Computed values

OFR2 run on InAl4BAs6 in P3m1, trigonal finished: volume of the unit cell (Z = 1) = 265.8 Å³, volume per atom = 22.15 Å³
r²SCAN run on Li2In2S3Se in C2, monoclinic finished: conventional cell volume = 378.5 Å³, number of formula units Z = 2
HSE06 run on PbSnSe2 in R3m, rhombohedral finished: unit cell volume (hexagonal axes, 12 atoms) = 356.2 Å³, volume per atom = 29.69 Å³
PBEsol run on In4GaAs5 in Cm, monoclinic finished: unit cell volume (20 atoms) = 543.8 Å³
rev-vdW-DF2 run on CaHfAu2Sn4 in P4/mmm, tetragonal finished: unit-cell volume = 186.8 Å³, number of atoms in the cell = 8
r²SCAN run on EuAs2O6 in P-31m, trigonal finished: cell volume V = 111.8 Å³, number of formula units Z = 1, volume per atom = 12.42 Å³
PBEsol run on Ti3Pd2PtIn3 in P-62m, hexagonal finished: cell volume = 154.6 Å³, number of atoms in the cell = 9, volume per atom = 17.17 Å³
MACE-MPA-0 (machine-learned potential) run on BaCu2P2 in I4/mmm finished: unit cell volume (10 atoms) = 197.0 Å³, volume per atom = 19.70 Å³